L12 VPd3, uniaxial [001] strain of +3% by PBEsol -> N(E) within ~0.2 eV of E_F 1.163 states/eV per atom, spin polarization near E_F 87.85 %, maximum local spin moment 1.321 Bohr magnetons, strain energy per atom 6.969 meV/atom, stress along the uniaxial loading direction (positive for tension) 5.292 GPa
rock-salt germanium carbide by r2SCAN -> N(E) within ~0.2 eV of E_F 0.394 states/eV per atom, average Fermi velocity 7.146 10⁵ m/s, total energy with respect to the R3m structure 939.8 meV/atom